AlGa₃InY₃N₈ (space group Pm, No. 6); PET-MAD-S 1.6+D3(BJ) (machine-learned potential); cell volume (16 atoms): 224.9 Å³
Zn₂MoTa₂ (space group P4/mbm, No. 127); PBEsol; cell volume: 154.5 Å³; number of formula units Z: 2; volume per atom: 15.45 Å³
ZnIr₃Y₂Ge₄ (space group P-4m2, No. 115); r2SCAN; cell volume: 179.3 Å³; number of formula units Z: 1
B₄PAsSb₂ (space group R3m, No. 160); r2SCAN; cell volume (hexagonal axes): 368.8 Å³; number of formula units Z: 3; volume per atom: 15.37 Å³
SrFeCoP2 (space group I-4m2); optB88-vdW+U; cell volume: 165.3 Å³; number of formula units Z: 2
MnLi₄NH₃ (space group Pmmn, No. 59); r2SCAN+rVV10; cell volume (Z = 2): 159.3 Å³
LiKSe (space group P-6m2, No. 187); SevenNet-0 (machine-learned potential); cell volume (3 atoms): 79.35 Å³
HgCdSe₂ (space group P-4m2, No. 115); Stillinger-Weber (force field); cell volume: 111.7 Å³; number of formula units Z: 1
CuPtCaSi₂ (space group I-4m2, No. 119); PET-OMat-S (machine-learned potential); cell volume (10 atoms): 170.1 Å³
Ir₂ScHf (space group Fm-3m, No. 225); PBEsol; cell volume (Z = 4): 267.9 Å³
Mn₂Nb Laves phase; AM05; cell volume (Z = 4): 152.0 Å³; volume per atom: 12.67 Å³
Si₅C (space group P3m1, No. 156); PBEsol; cell volume: 99.32 Å³; number of atoms in the cell: 6
Ba3CaSn2O9 (space group P-3m1); r2SCAN; cell volume (15 atoms): 228.0 Å³; volume per atom: 15.20 Å³
sinoite (Si₂N₂O); PET-OMat-S (machine-learned potential); cell volume (Z = 4): 243.2 Å³
TiWS₂Se₂ (space group P3m1, No. 156); PBE+D3(BJ); cell volume (Z = 2): 229.0 Å³
bulk Janus 3R-MoSSe; SevenNet-l3i5+D3(BJ) (machine-learned potential); cell volume (hexagonal axes): 164.3 Å³; number of formula units Z: 3
zinc-blende GeC; PBEsol+D3(BJ); cell volume: 94.62 Å³; number of formula units Z: 4
BaGe₂Te₃ (space group P-3m1, No. 164); HSE06; cell volume: 380.8 Å³; number of atoms in the cell: 12
BeCd₅Se₆ (space group P-3m1, No. 164); PBEsol; cell volume (12 atoms): 250.9 Å³
MgTiN2 (space group Pmmn); PBEsol; cell volume: 94.44 Å³; number of atoms in the cell: 8
PtZrSi₂ (space group Pmn2₁, No. 31); MACE-MPA-0 (machine-learned potential); cell volume (Z = 2): 125.7 Å³
Rb2EuNb2O7 (space group I4/mmm); r2SCAN; cell volume: 360.5 Å³; number of formula units Z: 2
TiBaS₃ (space group R-3c, No. 167); r2SCAN+D3(BJ)-ATM; cell volume (hexagonal axes, Z = 6): 663.4 Å³
Cu₅Ni₄Pt (space group P4/mmm, No. 123); rev-vdW-DF2; cell volume: 116.6 Å³; number of atoms in the cell: 10; volume per atom: 11.66 Å³
PbAl₂SrO₆ (space group R32, No. 155); r2SCAN; cell volume (hexagonal axes): 320.1 Å³; number of atoms in the cell: 30
ordered Sc₂In₀.₅Al₀.₅ (space group P-6m2, No. 187); r2SCAN; cell volume (6 atoms): 133.1 Å³; volume per atom: 22.18 Å³
Zn₂Cd₄Pm (space group I4/mmm, No. 139); r2SCAN; cell volume (14 atoms): 291.3 Å³
Ga₅CuSc₃ (space group P-62m, No. 189); PBEsol; cell volume (9 atoms): 149.8 Å³
SnZnO2 (space group Pmma); rVV10; cell volume (Z = 2): 146.0 Å³; volume per atom: 18.25 Å³
ZnAl2GeO6 (space group P-3m1); rev-vdW-DF2; cell volume (Z = 1): 107.7 Å³
Pb₂SSe (space group P4/nmm, No. 129); LDA; cell volume: 206.2 Å³; number of formula units Z: 2
stannite Ag2CdGeSe4 (space group I-42m); LDA; cell volume (16 atoms): 401.0 Å³; volume per atom: 25.06 Å³